DFT results

According to HSE06, orthorhombic ordered BaSe0.2S0.6Te0.2 (space group Imm2) has a conventional cell volume of 714.2 Å³ and a number of atoms in the cell of 20.

At the TM level, trigonal Fe2 S3 Y1 (space group P-3m1) (remark: not the ground state) shows a conventional cell volume of 106.4 Å³ and a number of atoms in the cell of 6.

At the r²SCAN+rVV10 level, rhombohedral Cd1 Cl6 Sn1 Tl2 (space group R-3) shows a volume of the unit cell (hexagonal axes, 30 atoms) of 868.5 Å³.

According to PBE, cubic Mo1 Ru1 Zr2 (space group Fm-3m) has a unit cell volume (Z = 4) of 287.7 Å³.

According to r²SCAN, orthorhombic Cr13 Mo3 (space group Amm2) has a unit-cell volume (Z = 2) of 431.4 Å³ and a volume per atom of 13.48 Å³.

At the LAK level, naquite (FeSi) shows a cell volume of 91.60 Å³, a number of formula units Z of 4 and a volume per atom of 11.45 Å³.

According to PBEsol, Si3C2Sn (space group P1) has a volume of the conventional unit cell of 89.88 Å³ and a number of formula units Z of 1.

According to PBE, GeSc2STe3 (space group Imm2) has a volume of the unit cell of 389.0 Å³, a number of formula units Z of 2 and a volume per atom of 27.79 Å³.